Calculated properties

Formula, Symmetry, Method, Result
BaLa2CdO5, "I4/mcm, #140", r2SCAN, "occupation n_5p per Ba atom 5.9; barium 5p band centre (filled states only, valence band top at zero) -11.59 eV; occupation n_5d per La atom 1.2; lanthanum 5d band centre (filled states only, valence band top at zero) -2.19 eV; occupation n_4f per La atom 0.2; lanthanum 4f band centre (filled states only, valence band top at zero) -1.34 eV"
La3RuAg2, "P2/m, #10", r2SCAN, occupation n_5d per La atom 2.3; centroid of the occupied La 5d PDOS (E_F = 0) -1.93 eV; occupation n_4f per La atom 0.2; centroid of the occupied La 4f PDOS (E_F = 0) -1.54 eV; occupation n_4d per Ru atom 7.4; centroid of the occupied Ru 4d PDOS (E_F = 0) -1.76 eV
Sc6Co2Bi, "Immm, #71", r2SCAN, occupation n_6p per Bi atom 4.0; centroid of the occupied Bi 6p PDOS (E_F = 0) -3.60 eV
Hf2VGa2, "P4/mbm, #127", r2SCAN, occupation n_5d per Hf atom 3.1; centroid of the occupied Hf 5d PDOS (E_F = 0) -2.16 eV; occupation n_3d per V atom 3.7; centroid of the occupied V 3d PDOS (E_F = 0) -1.61 eV; occupation n_4s per Ga atom 1.0; centroid of the occupied Ga 4s PDOS (E_F = 0) -7.14 eV
NaInThCl6, "P-31c, #163", r2SCAN+rVV10, "occupation n_3p per Cl atom 5.4; chlorine 3p band centre (filled states only, valence band top at zero) -2.73 eV"
Na2Cu7O2(SeO3)4Cl4, "P-1, #2", r2SCAN+U, "occupation n_3d per Cu atom 9.2; copper 3d band centre (filled states only, valence band top at zero) -3.38 eV; occupation n_4p per Se atom 2.1; selenium 4p band centre (filled states only, valence band top at zero) -5.06 eV; occupation n_3p per Cl atom 5.6; chlorine 3p band centre (filled states only, valence band top at zero) -2.00 eV"
C13H20N2O5, "C2/c, #15", r2SCAN+rVV10, "occupation n_2p per N atom 3.8; nitrogen 2p band centre (filled states only, valence band top at zero) -4.72 eV"
La3RhIr, "C2/m, #12", r2SCAN, occupation n_5d per Ir atom 8.0; centroid of the occupied Ir 5d PDOS (E_F = 0) -2.67 eV